DFT results

## P42/mnm ZnF2(110) on R-3m SrCN2(01-12), fit 2
r2SCAN+rVV10 with HSE06 band edges results
VBM of ZnF2 relative to SrCN2: -3.68 eV
CBM of ZnF2 relative to SrCN2: -1.94 eV